r2SCAN+rVV10 predicts that C7H5KOS (C2/c) has an atomic volume of 11.9 Å³/atom.
r²SCAN gives La7Fe4C9 (C2/m) an elastic modulus c11 of 194 GPa, an elastic modulus c12 of 48.5 GPa, an elastic modulus c13 of 62.1 GPa, an elastic modulus c22 of 199 GPa, an elastic modulus c23 of 32.3 GPa and an elastic modulus c33 of 170 GPa.
r²SCAN gives NaYbSiO4 (Pnma) a NN Si–O separation of 1.61 Å, a NN Yb–O separation of 2.17 Å and a NN Na–O separation of 2.37 Å.
r²SCAN predicts that NiSnS (Pca21) has an elastic modulus c44 of 47.8 GPa, an elastic modulus c55 of 65.2 GPa and an elastic modulus c66 of 52.4 GPa.
r2SCAN+rVV10 with HSE06 band edges gives a dysprosium substitutional on cadmium (Dy_Cd) in Cd3SeS2 (Fdd2) (Wyckoff site 16b, x = 0.0, y = 0.25, z = 0, growth conditions minimizing the defect formation energy) a formation energy (charge +1, Fermi level at VBM) of -0.52 eV and a formation energy (charge 0, Fermi level at VBM) of 1.35 eV.
r²SCAN gives Na2ZrGe2O7 (P-1) an effective electron mass at 18° to the ab-plane normal of 0.46 mₑ, a me* at 16° from a of 0.50 mₑ and a conduction-band effective mass at 19° to the b direction of 0.55 mₑ.
r²SCAN predicts that Ag6InSb (Pmm2) has an elastic modulus c44 of 20.6 GPa, an elastic modulus c55 of 29.9 GPa and an elastic modulus c66 of 31.0 GPa.
r²SCAN predicts that NbMn2Pt9 (P4/mmm) has a local magnetic moment on Nb of 0.03 μB and a local magnetic moment on Mn of 4.16 μB.